Ti3MgLa2Ca2O12 (P21/c) was studied in r²SCAN, where its cell volume V equals 467.2 Å³ and its number of atoms in the cell equals 40.

LaAcCs2TeS3 (Pm) was studied in BLYP, where its volume of the conventional unit cell equals 314.7 Å³ and its number of atoms in the cell equals 8.

Within PBEsol, CsCl-type AuMg is found to have a cell volume (Z = 1) of 34.48 Å³.

Within SevenNet-0 (machine-learned potential), TiNiGeSi (Pmn21) is found to have a unit-cell volume of 113.2 Å³ and a number of atoms in the cell of 8.

Within r²SCAN, Al10VTi4Ge5 (I4/m) is found to have a volume of the conventional unit cell of 613.2 Å³ and a number of formula units Z of 2.

Within r²SCAN, BaLiClF2 (Cmcm) is found to have a unit-cell volume of 359.4 Å³ and a number of formula units Z of 4.

Within r²SCAN, TaZrSiN (R3m) is found to have a cell volume V (hexagonal axes) of 176.0 Å³ and a number of atoms in the cell of 12.

Within PET-OMAD-S (machine-learned potential), ZnPbSTe (Pmmn) is found to have a volume of the unit cell of 191.8 Å³ and a number of atoms in the cell of 8.